Calculated properties

formula & space group & functional & remark & result \\
\hline
HfV6Sn6 & P6/mmm & r2SCAN meta-GGA & metallic, and in good metals electrons carry most of the heat & ratio of bulk modulus to shear modulus 1.33; longitudinal sound velocity vL 5.20 km/s; speed of sound (transverse waves) 3.19 km/s; average acoustic velocity 3.52 km/s; Debye temperature 398 K; lower limit of lattice thermal conductivity 0.93 W m⁻¹ K⁻¹ \\
CaBiO3 & P21/c & r2SCAN meta-GGA & - & heat of formation -2.0 eV per atom \\
LiPtBe4 & F-43m & r2SCAN meta-GGA & - & number of electrons outside the atoms per formula unit 3.20 \\
Sr3Ga10TiO20 & C2/m & r2SCAN meta-GGA & - & ratio of bulk modulus to shear modulus 2.18; longitudinal sound velocity vL 5.93 km/s; speed of sound (transverse waves) 3.16 km/s; average acoustic velocity 3.53 km/s; Debye temperature 449 K; lower limit of lattice thermal conductivity 1.2 W m⁻¹ K⁻¹ \\